Calculated properties

Q: What does r2SCAN+rVV10 with HSE06 band edges give for the Hᵢ defect in In₄AsP₃ [No. 215] (under the most favorable growth conditions for the defect) (remark: further charges may be stable)?
A: The charge-state +1 formation energy (E_F at the VB maximum) is 0.90 eV and the charge-state -1 formation energy (E_F at the VB maximum) is 2.97 eV.

Task: estimate the r2SCAN+rVV10 with HSE06 band edges result for the N(Te) defect in Cd₈Te₇Se [No. 216] (4a site (0, 0, 0), most favorable growth conditions for the defect).
Answer: charge-state +1 formation energy (E_F at the VB maximum) 4.02 eV, charge-state 0 formation energy (E_F at the VB maximum) 3.37 eV and charge-state -1 formation energy (E_F at the VB maximum) 3.45 eV